Hg1 O3 Zn2 [Pmn2_1] was studied in r²SCAN+rVV10, where its calculated bandgap energy equals 0.00 eV. Within DFT-r2SCAN, C2 Ni1 Ti4 [I4/mmm] is found to have a calculated bandgap energy of 0.00 eV. Within DFT-PBEsol, Au2 Sc3 Zn1 [P4/mmm] is found to have a calculated bandgap energy of 0.00 eV. Within DFT-HSE06, Co1 Cs1 Ho1 Se3 [Cmcm] (remark: 4f levels left out) is found to have a calculated bandgap energy of 2.16 eV. Within DFT-HSE06, Ge1 Ni1 Pt1 [P4/nmm] is found to have a calculated bandgap energy of 0.00 eV. Within DFT-HSE06, O5 S2 Sn2 Sr3 [I4/mmm] is found to have a calculated bandgap energy of 2.27 eV. Within DFT-HSE06, Cl2 I1 O2 Rb1 [Cmcm] is found to have a calculated bandgap energy of 4.51 eV. Ag1 As2 Au1 Rb4 [C2/m] was studied in DFT-HSE06, where its calculated bandgap energy equals 1.68 eV. Within DD-RSH-CAM, K2CdTiO4 [I-4] (+2.25% shear strain between [001] and [110]) is found to have a calculated bandgap energy of 6.38 eV. The (001) surface of Hf1 In2 [I4_1/amd] (6.7-Å-thick slab) was studied in DFT-HSE06, where its calculated bandgap energy equals 0.00 eV. Within DFT-r2SCAN, dititanium carbide [P4_2/mnm] (in the unit cell of Zr2C) is found to have a calculated bandgap energy of 0.00 eV. Pb2 S2 Se1 Sr1 [Immm] was studied in DFT-HSE06, where its calculated bandgap energy equals 1.97 eV.